Simulation summary

1. UAsS (space group I4/mmm): PBEsol total spin moment 2.12 μB per formula unit
2. CoPd (space group #221): LDA (remark: other calculations of this phase find no net moment) total spin moment per formula unit 2.11 μB
3. Mg10Mn9FeGe10O40 (space group #166): r2SCAN+U (remark: the magnetic order is undecided) magnetic moment 0.00 μB/formula unit
4. RhAs2 (rhodium diarsenide) (space group #14): r²SCAN magnetic moment 0.00 μB/formula unit
5. Si2O3I2 (space group Ccc2): r2SCAN+rVV10 total magnetic moment per formula unit 0.00 μB
6. Li2Cu2TeO6 (space group C2/m): PBEsol magnetic moment per formula unit 0.00 μB
7. DyCuOSe (space group #129): r²SCAN (remark: 4f moments left out) net magnetic moment 0.00 μB per formula unit
8. Ti2Fe2In (space group #127): PBEsol+SOC (remark: another spin order may be lower) total spin moment per formula unit 2.67 μB
9. AcHfO3 (space group #221): r²SCAN total spin moment 0.00 μB per formula unit
10. MnFeNi2 (space group #99): PBE (remark: another spin order may be lower) net magnetic moment 4.06 μB per formula unit
11. lepidocrocite (iron oxyhydroxide) (space group #63): r2SCAN+U total spin moment 0.00 μB per formula unit
12. Pt7Ag (space group #225): r²SCAN net magnetic moment per formula unit 0.00 μB
13. Ba3Ir4Sn4 (space group #217): PBE net moment per formula unit 0.00 μB
14. NiCoAl (space group #216): PBE (remark: doubtful; another spin order may be lower) net moment per formula unit 1.12 μB
15. RbAg2EuTe4 (space group #99): r2SCAN+rVV10 (remark: the magnetic order is undecided) total magnetic moment 6.84 μB/formula unit
16. YAgTe2 (space group #156): r2SCAN+rVV10 total spin moment 0.00 μB/formula unit
17. CsSbO3 (space group #148): r2SCAN+rVV10 magnetic moment per formula unit 0.00 μB
18. MgCd2Se3 (space group Cc): r2SCAN+rVV10 magnetic moment 0.00 μB/formula unit
19. Cd2InAsS2 (space group #44): HSE06 total magnetic moment 0.00 μB per formula unit
20. VGaO3 (space group Cmcm): optB88-vdW (remark: not the ground state) magnetic moment 2.00 μB/formula unit
21. Rb4Bi5Se10 (space group #12): r2SCAN+rVV10 net magnetic moment 0.00 μB/formula unit
22. Ba2TiRuO6 (space group #12): revTPSS (remark: another spin order may be lower) total spin moment 2.04 μB per formula unit
23. NiCrO4 (nickel chromate) (space group #65): r²SCAN (remark: the magnetic order is undecided) magnetic moment 2.00 μB/formula unit
24. PbCdHf2O6 (space group #146): r²SCAN magnetic moment per formula unit 0.00 μB
25. Sr3SnTe4 (space group #166): HSE06 magnetic moment 0.00 μB per formula unit
26. FeTaTe4 (space group #31): r2SCAN+rVV10 net moment 0.00 μB/formula unit
27. V2Mo2O11 (space group #8): r²SCAN net moment 0.00 μB/formula unit
28. Ti2CO2 (space group #166): r2SCAN+rVV10 total spin moment 0.00 μB per formula unit
29. Co2CuGe3 (space group C2/m): r²SCAN (remark: the magnetic order is undecided) magnetic moment per formula unit 0.81 μB
30. Tb2O3 (terbium(III) oxide) (space group #167): r²SCAN (remark: 4f moments left out) total spin moment per formula unit 0.00 μB
31. VNbO4 (space group #51): r2SCAN+D3(BJ) (remark: another spin order may be lower) magnetic moment 2.00 μB/formula unit
32. Mg16Ti3Si5O32 (space group #6): r2SCANh total magnetic moment 0.00 μB per formula unit